Computed values

At the r²SCAN level, Sr₂HgOsO₆ (R3) shows a magnetic moment of 0.00 μB/atom. At the r²SCAN level, the (10-10) surface of Zn2Cr7Se3S6 (P-31m) shows a surface energy of 0.75 J/m2. At the LDA level, GeZnSi2O6 (P3m1) (remark: doubtful: the gap is so narrow that the bands may be crossed or inverted) shows a calculated smallest direct gap of 1.324 eV. At the r2SCAN+rVV10 level, Ge₂OF₄ (Cc) (remark: without LO-TO splitting) shows a highest zone-center phonon of 934 cm-1. According to r2SCAN+rVV10, Ga₂BiAs (R3m) has a states at Fermi level with spin-orbit coupling of 0.05 per eV per atom. According to HSE, Ca₄PbTe₅ (I4/mmm) (external pressure of 0.5 GPa) has a calculated smallest direct gap of 1.712 eV. According to r²SCAN, Ni₂Pt₃Cu₃ (Immm) has a resistivity times mean free path along worst axis of 19.1 ×10⁻¹⁶ Ω m². At the r2SCAN with HSE06 band edges level, a tantalum-on-lutetium antisite defect in M-type lutetium tantalate shows an emission width at 300 K (hole capture at charge +1) of 0.64 eV. At the r2SCAN with HSE06 band edges level, largely disordered BeHf on amorphous ZrO2 (remark: a learned potential made the glass; doubtful) shows a hole barrier of 4.205 eV. At the r2SCAN+rVV10 with HSE06 band edges level, Ge vacancy in MgGeTe2 (R-3m) (in the growth that favours it most) (remark: further charges may be stable; Its formation energy is below zero at every Fermi level, so either the crystal takes up this defect in bulk, or a competing phase that would limit it isn't listed) shows a formation energy with Fermi level in mid gap of -0.78 eV. At the HSE level, C on P's site in BaP8 (P-1) (site 2i at 0.1 0.73 0.96) shows a transition level above valence band (+1/0) of 0.04 eV, a transition level below conduction band (+1/0) of 1.40 eV, a transition level above valence band (0/-1) of 0.53 eV and a transition level below conduction band (0/-1) of 0.92 eV. At the r²SCAN level, Zr₂Rh₅Ir (Pbam) shows a unscreened plasma energy of free electrons of 5.28 eV, a least unscreened plasma energy over polarisations of 5.08 eV, a lowest plasmon of 9.98 eV, a plasmonic quality −ε1/ε2 at 633 nm of 0.36, a sunlight absorbed by an opaque piece of 37 % and a daylight through a 10 nm film of 25 %. According to r²SCAN, CoP3 (Im-3) has a density of 4.44 g/cm³, a cohesive energy of 4.23 eV/atom and a states at Fermi level of 0.015 per eV per atom. In the lab, it shows a density of 4.41 g/cm³ (skutterudite, 298 K, X-ray density). At the HSE level, holes in Ho2O2(SO4) (C2/c) shows a Seebeck coefficient at 900 K (doping 1e+18 per cm³) of 847 μV/K, a Seebeck coefficient at 900 K (doping 1e+19 per cm³) of 649 μV/K, a Seebeck coefficient at 900 K (doping 1e+20 per cm³) of 450 μV/K and a Seebeck coefficient at 900 K (doping 1e+21 per cm³) of 250 μV/K. At the BEEF-vdW level, Ni2AuAgSb4 (P2/m) shows a volume of 21.5 Å³/atom. According to SevenNet-l3i5 (machine-learned potential), Ru₃CoAgAl₄ (Fmm2) (+3.6% (001) biaxial strain) has an energy relative to the unstrained cell of 18.77 meV/atom and a mean in-plane stress, positive in tension of 5.924 GPa. At the r²SCAN level, spinel CdSc₂S₄ shows an electron Frohlich coupling of 0.874, an electron polaron binding of 37 meV, an electron polaron mass of 0.36 m_e, a hole Frohlich coupling of 1.45, a hole polaron binding of 63 meV and a hole polaron mass of 1.2 m_e. At the GGA-PBEsol level, In₂Ga₃NAs₄ (R3m) (+2% (0001) biaxial strain) shows a volume of 22.8 Å³/atom. According to r2SCAN+rVV10, C₄H₁₂N₂O₈P₂Zn₂ (P1̄) has an elastic constant (C24) of 2.4 GPa, an elastic constant (C25) of 5.1 GPa, an elastic constant (C26) of 12.7 GPa, an elastic constant (C34) of -9.1 GPa, an elastic constant (C35) of 3.6 GPa and an elastic constant (C36) of 6.8 GPa. According to r²SCAN, Ba₂Ag₆In (P3̄m1) has a reflectance (450 nm) of 59 %, a reflectance (550 nm) of 66 %, a reflectance (633 nm) of 68 % and a reflectance (650 nm) of 67 %. According to r²SCAN, CrFe₂Co (P4/mmm) has a unscreened plasma energy of free electrons of 4.46 eV, a least unscreened plasma energy over polarisations of 3.63 eV, a lowest plasmon of 11.53 eV, a sunlight absorbed by an opaque piece of 39 %, a daylight through a 10 nm film of 10 % and a width of hyperbolic range of 0.00 eV. According to r²SCAN, AgZn₂AlO₄ (I4̄2m) has a mean phonon frequency (Ag) of 84 cm-1, a mean phonon frequency (Zn) of 173 cm-1, a mean phonon frequency (Al) of 468 cm-1 and a mean phonon frequency (O) of 457 cm-1. According to r2SCAN+rVV10, Cs3PaS8 (I-42m) has a hole mass (in the ab plane) of 1.6 m_e and a hole mass (along c) of 3.3 m_e. According to r2SCAN+rVV10, C6H15CdN9O3 (Cc) has an electron effective mass of 12.00 m_e. According to GGA-PBEsol, Ti5As3 (Pnma) has a plasma energy (a) of 1.6 eV, a plasma energy (b) of 1.6 eV and a plasma energy (c) of 1.5 eV. At the PET-OMat-S (machine-learned potential) level, MgYSn2 (P4/mmm) (+2.25% shear strain between [001] and [110]) shows an energy relative to the unstrained cell of 0.955 meV/atom and a shear stress of 0.542 GPa. According to r²SCAN, PbBi₂NpO₈ (Cmmm) has a magnetisation of 0.036 T and a spin polarisation at Fermi level of -22 %. At the HSE06+SOC level, negative charge carriers (e⁻) in Hg₃BeTe₄ (I4̄2m) shows a Seebeck coefficient at 600 K (doping 1e+18 per cm³) of -239 μV/K and a Seebeck coefficient at 600 K (doping 1e+19 per cm³) of -95 μV/K. According to HSE06+SOC, valence-band holes in Ba₃LaScS₆ (R3̄c) has a Seebeck coefficient at 600 K (doping 1e+18 per cm³) of 748 μV/K, a Seebeck coefficient at 600 K (doping 1e+19 per cm³) of 550 μV/K, a Seebeck coefficient at 600 K (doping 1e+20 per cm³) of 354 μV/K and a Seebeck coefficient at 600 K (doping 1e+21 per cm³) of 170 μV/K. At the r²SCAN level, Zr3CoGa3 (C2/m) (remark: metallic, and in good metals electrons carry most of the heat) shows a bulk over shear modulus of 1.69, a longitudinal sound speed of 5.52 km/s, a transverse sound speed of 3.17 km/s, a mean sound speed of 3.53 km/s, a Debye temperature of 401 K and a minimum lattice thermal conductivity of 0.97 W/(m K). According to r²SCAN, FeIr₅Al₄ (P4/mmm) has a states at the Fermi level of 0.20 per eV per atom. According to HSE06+SOC, valence-band holes in Tl₃V₅O₁₄ (P31m) has a highest power factor over relaxation time (300 K) of 17 ×10¹⁰ W/(m K² s), a highest power factor over relaxation time (600 K) of 28 ×10¹⁰ W/(m K² s) and a highest power factor over relaxation time (900 K) of 33 ×10¹⁰ W/(m K² s).